Calculated properties

At the GGA-PBEsol level, orthorhombic VWO4 (Pmn21, orthorhombic) shows a density of states within about 0.4 eV of the Fermi level of 0.460 states/eV per atom, a spin polarisation near the Fermi level of 33.40 %, a shear modulus (Hill average) of 54.77 GPa, a Young's modulus (Hill average) of 139.6 GPa, a largest spin moment on one atom of 1.148 μB and a Poisson's ratio (Hill average) of 0.274.
According to HSE06 + SOC, electrons in rhombohedral ordered Cd0.8Zn0.2Se (R3m, rhombohedral) has a Seebeck coefficient at 600 K (doping 1e+18 per cm³) of -312 μV/K, a Seebeck coefficient at 600 K (doping 1e+19 per cm³) of -138 μV/K and a Seebeck coefficient at 600 K (doping 1e+20 per cm³) of -41 μV/K.
According to r2SCAN+rVV10 shifted to the HSE06 gap, tetragonal RbNiPS4 (I4/mcm, tetragonal) has an onset of direct absorption at 1 per μm of 3.32 eV, a calculated onset above band gap of 0.43 eV, an onset of direct absorption at 10 per μm of 3.48 eV, a direct absorption at 589 nm of 0.00 per μm and an efficiency of an ideal solar cell 0.5 μm thick by direct absorption of 1.9 %.
At the r2SCAN+rVV10 shifted to the HSE06 gap level, monoclinic Rb2NaYCl6 (P21/c, monoclinic) shows an onset of direct absorption at 1 per μm of 6.84 eV, a calculated onset above band gap of 0.10 eV, an onset of direct absorption at 10 per μm of 6.94 eV, a direct absorption at 589 nm of 0.00 per μm and an efficiency of an ideal solar cell 0.5 μm thick by direct absorption of 0.0 %.
At the r²SCAN level, hexagonal PaNi2H6 (P6/mmm, hexagonal) shows an interband ε2 (0.5 eV) of 22, an interband ε2 (0.75 eV) of 16, an interband ε2 (1 eV) of 17, an interband ε2 (1.25 eV) of 13, an interband ε2 (1.5 eV) of 10 and an interband ε2 (2 eV) of 11.
At the r²SCAN level, Ti5NbBi2 (P-4m2) shows a field gradient Vzz (Nb) of 0.84 ×10²¹ V/m², a field gradient's asymmetry (Nb) of 0.00, a quadrupole coupling size (Nb) of 6.48 MHz, a highest NQR line (Nb) of 1.08 MHz, a field gradient Vzz (Bi) of 2.23 ×10²¹ V/m² and a field gradient's asymmetry (Bi) of 0.11.
At the r²SCAN level, tetragonal InBi (P4/nmm, tetragonal) shows a superconducting gap of 0.064 meV, a London penetration depth of 74 nm, a coherence length of 1500 nm, a Sommerfeld coefficient with phonon enhancement of 1.9 mJ/(K² mol of formula units), a states of both spins at Fermi level of 0.27 per eV per atom and a plasma energy of 3.3 eV.
At the r²SCAN level, monoclinic Nb4W4Mo3 (C2/m, monoclinic) shows an elastic constant (C44) of 118 GPa, an elastic constant (C55) of 121 GPa, an elastic constant (C66) of 103 GPa, an elastic constant (C15) of 21.4 GPa, an elastic constant (C25) of -26.4 GPa and an elastic constant (C35) of 3.1 GPa.